1. B1 calcium monosulfide: r²SCAN unit cell volume (Z = 4) 185.6 Å³
2. Al<sub>4</sub>MgO<sub>7</sub> (C2/c, #15): HSEsol unit cell volume 531.8 Å³, number of atoms in the cell 48
3. MgS<sub>2</sub>Zn (Pmc2<sub>1</sub>, #26): GGA-PBEsol volume of the unit cell 166.9 Å³, number of formula units Z 2, volume per atom 20.87 Å³
4. Ag4RuO5 (R-3m): r²SCAN volume of the unit cell (hexagonal axes, Z = 3) 378.9 Å³
5. MoReS4 (P-6m2): rev-vdW-DF2 cell volume V (Z = 1) 106.0 Å³
6. BInLi<sub>2</sub>S<sub>4</sub> (I-4, #82): HSE cell volume 299.4 Å³, number of atoms in the cell 16
7. C6Cl6 (P21/c): r²SCAN+D3(BJ) unit-cell volume (24 atoms) 453.2 Å³
8. Cs2AuCl4 (I4/mmm): GGA-PBE volume of the conventional unit cell (14 atoms) 478.0 Å³
9. AgAuCoNiSn<sub>4</sub> (Cm, #8): r²SCAN unit-cell volume 312.3 Å³, number of atoms in the cell 16
10. Pt2Ge2TeSe (P21): PET-OMat-S (machine-learned potential) unit cell volume 241.8 Å³, number of formula units Z 2
11. FeSi-type ruthenium monosilicide (P2<sub>1</sub>3, #198): HSE unit cell volume (Z = 4) 102.7 Å³
12. orthorhombic BiSbSe3 (Pnma): r²SCAN+rVV10 volume of the unit cell 559.8 Å³, number of formula units Z 4
13. scandium orthovanadate (ScVO<sub>4</sub>) (Cmcm, #63): r²SCAN cell volume 312.3 Å³, number of atoms in the cell 24
14. Ta3CP (Cmcm): GGA-PBEsol unit cell volume (20 atoms) 274.5 Å³, volume per atom 13.72 Å³
15. TiRh2Si (Fmmm): GGA-PBEsol (remark: doubtful: it relaxed to a cell whose proportions differ from the given one's by over 8%) unit cell volume (16 atoms) 214.6 Å³
16. AgAsNa (Cmcm, #63): r²SCAN unit cell volume 258.4 Å³, number of formula units Z 4
17. In2AsSb (P-4m2): PET-OMat-S (machine-learned potential) unit-cell volume 132.1 Å³, number of atoms in the cell 4
18. Ba<sub>2</sub>GeN<sub>4</sub>Si (I-4, #82): HSE unit cell volume 239.2 Å³, number of formula units Z 2
19. Pr3IrTe2 (C2/m): r²SCAN cell volume V (Z = 4) 750.5 Å³
20. calcium thiosilicate (Ca<sub>2</sub>SiS<sub>4</sub>) (Fddd, #70): PET-OMat-S (machine-learned potential) cell volume (56 atoms) 1375 Å³
21. N<sub>4</sub>PbSi<sub>2</sub> (I-42d, #122): r²SCAN conventional cell volume 328.5 Å³, number of atoms in the cell 28
22. caesium manganese chloride (CsMnCl<sub>3</sub>) (P6<sub>3</sub>/mmc, #194): r²SCAN+rVV10 unit cell volume 274.3 Å³, number of formula units Z 2
23. HfSSe (P3m1): PBE+D3(BJ) volume of the conventional unit cell 68.58 Å³, number of formula units Z 1
24. LuSnZn (P6<sub>3</sub>/mmc, #194): r²SCAN unit cell volume 263.5 Å³, number of atoms in the cell 12, volume per atom 21.96 Å³